First-principles data

compound; symmetry; system; functional; result
Co3RbO6; No. 12; biaxial ε∥ = +2%, (010) plane; GGA-PBEsol; "longest distance from O to its first shell of neighbours 1.885 Å; strain normal to the (010) plane -0.825 %"
RuO4 (ruthenium tetroxide); No. 15; biaxial ε∥ = -2%, (001) plane; HSE06+D3; "longest distance from O to its first shell of neighbours 1.670 Å; strain normal to the (001) plane 0.948 %"
ordered W0.5Mo0.5O2; No. 65; ε_[001] = -2.25%, uniaxial; r²SCAN; "longest distance from O to its first shell of neighbours 2.041 Å; mean transverse strain 0.462 %"